Computed values

Cu$_{2}$Te$_{3}$Zr in C2/m, #12 by r²SCAN -> mean distance from Te to its 3 nearest neighbours 2.661 Å